We ran r2SCAN on In$_2$Sc$_4$Zr in #2 and found that its states at the Fermi level is 0.67 per eV per atom. We ran r2SCAN on ordered Ba$_{0.1}$Sr$_{0.6}$Ca$_{0.3}$ in #2 and found that its states at the Fermi level is 0.99 per eV per atom.